Calculated properties

| formula | symmetry | method | remark | Pugh's ductility index (B/G) | longitudinal sound velocity vL [km s⁻¹] | shear wave velocity [km s⁻¹] | vm [km s⁻¹] | T_Debye [K] | minimum lattice thermal conductivity κ_min [W/m·K] |
|---|---|---|---|---|---|---|---|---|---|
| Sr3Al2ZrO9 | P-3m1 | r2SCAN meta-GGA | metallic, and in good metals electrons carry most of the heat | 1.91 | 7.33 | 4.07 | 4.53 | 590 | 1.6 |